We ran rev-vdW-DF2 on Y2STeSe [Cm] and found that its unit cell volume (30 atoms) is 871.7 Å³ and its volume per atom is 29.06 Å³. When Al7Mo [Pm-3] is calculated with PET-MAD-S 1.6 (machine-learned potential), the unit cell volume is 125.6 Å³ and the number of formula units Z is 1. When Sn2Sb2Te5 [Cm] is calculated with PBEsol+D3(BJ), the cell volume is 548.6 Å³, the number of atoms in the cell is 18 and the volume per atom is 30.48 Å³. When Sn5Si3 [P-43m] is calculated with optB88-vdW, the cell volume V (8 atoms) is 240.4 Å³. We ran PET-OMat-S (machine-learned potential) on L12 MnPd3 [Pm-3m] and found that its unit cell volume (Z = 1) is 60.23 Å³. When PbNa2GeO4 [I222] is calculated with MACE-MPA-0 (machine-learned potential), the cell volume is 233.2 Å³ and the number of formula units Z is 2. When PtAuAg2 [P-6m2] is calculated with r²SCAN, the unit cell volume is 66.85 Å³ and the number of formula units Z is 1. We ran optPBE-vdW on ScGe2SbSe5 [Cm] and found that its cell volume (18 atoms) is 469.9 Å³. When SnS2 [I4/mcm] is calculated with DFT-LDA, the volume of the unit cell is 252.4 Å³ and the number of formula units Z is 4. When Nb4C3Cl2 [P-3m1] is calculated with r2SCAN+D4, the volume of the unit cell (Z = 1) is 126.0 Å³. When TlTaN2 [R-3m] is calculated with r2SCAN+rVV10, the unit cell volume (hexagonal axes) is 172.3 Å³ and the number of formula units Z is 3. When TiV5W3Ag [Pmma] is calculated with r²SCAN, the conventional cell volume is 590.0 Å³ and the number of atoms in the cell is 40. When NbN [I4_1md] is calculated with GGA-PBE, the conventional cell volume is 87.50 Å³ and the number of atoms in the cell is 8. We ran DFT-LDA on In4PN3 [P-43m] and found that its volume of the unit cell is 140.3 Å³ and its number of atoms in the cell is 8. We ran r²SCAN on Ru3Pd [Cmcm] and found that its unit cell volume is 220.8 Å³ and its number of formula units Z is 4. When Mg5ZnTeS2Se3 [P1] is calculated with r²SCAN, the unit-cell volume is 305.6 Å³ and the number of atoms in the cell is 12. When KCuS [Pnma] is calculated with r2SCAN+D3(BJ)-ATM, the unit cell volume (12 atoms) is 343.5 Å³. When LiBiCl6 [R-3] is calculated with PET-MAD-S 1.6 (machine-learned potential), the volume of the unit cell (hexagonal axes, 24 atoms) is 608.7 Å³ and the volume per atom is 25.36 Å³. When TiIrCoNi [Pmmm] is calculated with DFT-LDA, the conventional cell volume (4 atoms) is 47.47 Å³ and the volume per atom is 11.87 Å³. We ran DFT-LDA on B4PN3 [Cm] and found that its unit cell volume (Z = 2) is 113.8 Å³. We ran DFT-LDA on LiLa4CuO8 [Cmmm] and found that its unit-cell volume is 347.8 Å³, its number of atoms in the cell is 28 and its volume per atom is 12.42 Å³. We ran GGA-PBE on YNi2B2C [I4/mmm] and found that its unit cell volume is 130.8 Å³ and its number of atoms in the cell is 12. We ran GGA-PBEsol on MgCd2ZnS4 [P3m1] and found that its unit cell volume is 182.4 Å³ and its number of atoms in the cell is 8. When YbAuIn2 [Cmcm] is calculated with GGA-PBEsol, the unit-cell volume is 361.7 Å³ and the number of atoms in the cell is 16.